Computed values

According to r²SCAN, Sn5SSe3Te (R3m) has a cell volume V (hexagonal axes) of 847.1 Å³, a number of formula units Z of 3 and a volume per atom of 28.24 Å³.